r2SCAN meta-GGA gives ZnSn4 (space group I4/mmm, No. 139) a plasma frequency of 8.87 eV, a square root of the mean-square Fermi velocity of 13.4 ×10⁵ m/s, a product of resistivity and mean free path of 8.78 ×10⁻¹⁶ Ω m², a lowest Drude plasma frequency of 8.70 eV, a largest principal plasma frequency of 9.20 eV and a product of bulk resistivity and mean free path (ρ0λ) along the optimal axis of 8.11 ×10⁻¹⁶ Ω m².